First-principles data

Within HSE06, As in place of Si at the interface of IrSi(001) on Si(111) (1.3×10¹⁴ per cm²) (remark: an idealized interface; the same calculation in r2SCAN failed its lab check) is found to have an n-type SBH of 0.28 eV and a SBH for holes of 0.87 eV.

Hf3Si2 on BeTe(110) was studied in r2SCAN with HSE06 band edges (remark: this method failed a lab check: a barrier's change between two contacts on one III–V crystal; this method failed a lab check: a barrier's change between two nitrides or other such compounds on Si or Ge), where its electron Schottky barrier equals 1.66 eV and its hole Schottky barrier equals 0.74 eV.

an Al(111)/InP(111)A Schottky contact, fit 4 was studied in r2SCAN+rVV10 with HSE06 band edges (remark: this method failed a lab check: a barrier's change between two metals on one substrate), where its electron Schottky barrier equals 0.815 eV and its hole Schottky barrier equals 0.567 eV. In the lab, Al on InP shows a Schottky barrier for electrons of 0.5 eV (300 K, n-type, highest reported value) and a Schottky barrier for holes of 0.92 eV ((100) face, 300 K, p-type, chemically etched surface, photoresponse).

Within r2SCAN with hybrid band edges, the 4H-SiC–amorphous Be0.8Zr0.2O1.2 interface (remark: a learned potential made the glass; this method failed a lab check: barrier for electrons) is found to have a conduction-band offset ΔE_c (barrier for electrons) of 1.50 eV.

P63/mmc Mg(0001) on R-3m TlErS2(0001) was studied in r2SCAN+rVV10 with HSE06 band edges (remark: this method failed a lab check: a barrier's change between two metals on one substrate; 4f levels left out), where its electron Schottky barrier equals 1.19 eV and its hole Schottky barrier equals 0.621 eV.

a Ta2Se3(10-1)/t-HfO2(100) Schottky contact was studied in r2SCAN+rVV10 with HSE06 band edges (remark: this method failed a lab check: a barrier's change between two metals on one substrate), where its electron Schottky barrier equals 1.90 eV and its hole Schottky barrier equals 4.40 eV.

a Ni3Sn4(100)/MgSiAs2(110) Schottky contact was studied in r2SCAN+rVV10 with HSE06 band edges (remark: this method failed a lab check: a barrier's change between two metals on one substrate), where its electron Schottky barrier equals 0.951 eV and its hole Schottky barrier equals 0.806 eV.

Within r2SCAN+rVV10 with HSE06 band edges, Bi(0001) on a BaWO4(001) substrate is found to have an electron Schottky barrier of 2.55 eV.

Hf2Si on Si(110), with segregated Se was studied in r2SCAN with HSE06 band edges (remark: this method failed its lab check), where its electron Schottky barrier equals 0.34 eV and its hole Schottky barrier equals 0.78 eV.

Within r2SCAN+rVV10 with HSE06 band edges, Pm-3m ScRh3(110) on R-3m NaYS2(10-14), fit 2 (remark: this method failed a lab check: a barrier's change between two metals on one substrate) is found to have an electron Schottky barrier of 1.00 eV and a hole Schottky barrier of 2.18 eV.

Within r2SCAN with HSE06 band edges, the LaPt5/CdZnTe2(110) contact (remark: this method failed its lab check) is found to have an electron Schottky barrier of 0.49 eV and a hole Schottky barrier of 0.98 eV.

Within r2SCAN+rVV10 with HSE06 band edges, I4/mmm NbPd3(112) on Pnma PbBr2(001) (remark: this method failed a lab check: a barrier's change between two metals on one substrate) is found to have an electron Schottky barrier of 0.686 eV and a hole Schottky barrier of 2.83 eV.

PdCoO2 on Ge(110) was studied in r2SCAN with HSE06 band edges (remark: this method failed its lab check), where its electron Schottky barrier equals 0.25 eV and its hole Schottky barrier equals 0.40 eV.

Within r2SCAN+rVV10 with HSE06 band edges, a Tl(0001)/LaGaO3(110) Schottky contact (remark: this method failed a lab check: a barrier's change between two metals on one substrate) is found to have an electron Schottky barrier of 1.47 eV and a hole Schottky barrier of 4.03 eV.

a ScS(100)/Mg2Sn(110) Schottky contact was studied in r2SCAN+rVV10 with HSE06 band edges (remark: this method failed a lab check: a barrier's change between two metals on one substrate), where its electron Schottky barrier equals 0.152 eV and its hole Schottky barrier equals -0.111 eV.

the GaN–amorphous Hf2Pr2O7 interface was studied in r2SCAN with hybrid band edges (remark: a learned potential made the glass; this method failed a lab check: barrier for electrons; 4f levels left out), where its conduction-band offset ΔE_c (barrier for electrons) equals 1.60 eV.

a TiB(001)/MgO(100) Schottky contact was studied in r2SCAN+rVV10 with HSE06 band edges (remark: this method failed a lab check: a barrier's change between two metals on one substrate), where its electron Schottky barrier equals 2.53 eV and its hole Schottky barrier equals 4.17 eV.

Within r2SCAN+rVV10 with HSE06 band edges, a V(110)/cubic CdSe(110) Schottky contact (remark: this method failed a lab check: a barrier's change between two metals on one substrate) is found to have an electron Schottky barrier of -0.41 eV and a hole Schottky barrier of 1.80 eV.

Within r2SCAN+rVV10 with HSE06 band edges, a CuAu3(100)/Mg2NF(001) Schottky contact (remark: this method failed a lab check: a barrier's change between two metals on one substrate) is found to have an electron Schottky barrier of 2.26 eV and a hole Schottky barrier of 1.41 eV.

Within r2SCAN+rVV10 with HSE06 band edges, PtSe2 monolayer/CoSi2(110) (remark: this method failed a lab check: a barrier's change between two contacts, against spectra) is found to have an electron Schottky barrier of 0.954 eV and a hole Schottky barrier of 0.787 eV.

a MgB2(10-10)/K2PtS2(011) Schottky contact was studied in r2SCAN+rVV10 with HSE06 band edges (remark: this method failed a lab check: a barrier's change between two metals on one substrate), where its electron Schottky barrier equals 0.55 eV and its hole Schottky barrier equals 1.86 eV.

Within r2SCAN+rVV10 with HSE06 band edges, Rh(001) on an Y2Si2O7(110) substrate is found to have an electron Schottky barrier of 2.86 eV.

Within r2SCAN+rVV10 with HSE06 band edges, a FeNi3(110)/t-ZrO2(100) Schottky contact, fit 2 (remark: this method failed a lab check: a barrier's change between two metals on one substrate) is found to have an electron Schottky barrier of 1.92 eV and a hole Schottky barrier of 3.77 eV.

Within r2SCAN with HSE06 band edges, the Gd3Si5/InGaAs2(110) contact (remark: this method failed a lab check: a barrier's change between two contacts on one III–V crystal; this method failed a lab check: a barrier's change between two nitrides or other such compounds on Si or Ge; 4f levels left out) is found to have an electron Schottky barrier of -0.0499 eV and a hole Schottky barrier of 0.569 eV.

a Mg(10-11)/CdCN2(01-12) Schottky contact was studied in r2SCAN+rVV10 with HSE06 band edges (remark: this method failed a lab check: a barrier's change between two metals on one substrate), where its electron Schottky barrier equals 1.61 eV and its hole Schottky barrier equals 1.99 eV.

Within r2SCAN+rVV10 with HSE06 band edges, Cmcm ZrSi2(010) on Pnnm OsAs2(010) (remark: this method failed a lab check: a barrier's change between two metals on one substrate) is found to have an electron Schottky barrier of 0.22 eV and a hole Schottky barrier of 1.04 eV.

Within r2SCAN+rVV10 with HSE06 band edges, Fm-3m Cu(110) on I-42d ZnSnSb2(110) (remark: this method failed a lab check: a barrier's change between two metals on one substrate) is found to have an electron Schottky barrier of 0.221 eV and a hole Schottky barrier of 0.141 eV.

PdCoO2 on AlGaN2(000-1) was studied in r2SCAN with HSE06 band edges (remark: this method failed its lab check), where its electron Schottky barrier equals 2.45 eV and its hole Schottky barrier equals 1.74 eV.

Within r2SCAN+rVV10 with HSE06 band edges, a Co2Si(001)/V2O5(001) Schottky contact (remark: this method failed a lab check: a barrier's change between two metals on one substrate) is found to have an electron Schottky barrier of 0.33 eV and a hole Schottky barrier of 2.51 eV.

W(110) on a PbO(001) substrate was studied in r2SCAN+rVV10 with HSE06 band edges, where its electron Schottky barrier equals 0.60 eV.

Within r2SCAN+rVV10 with HSE06 band edges, Im-3m Cr(100) on P42/mnm GeO2(100) (remark: this method failed a lab check: a barrier's change between two metals on one substrate) is found to have an electron Schottky barrier of -0.309 eV and a hole Schottky barrier of 4.06 eV.

Within r2SCAN+rVV10 with HSE06 band edges, a W5Si3(100)/ferroelectric orthorhombic HfO2(100) Schottky contact (remark: this method failed a lab check: a barrier's change between two metals on one substrate) is found to have an electron Schottky barrier of 1.65 eV and a hole Schottky barrier of 4.39 eV.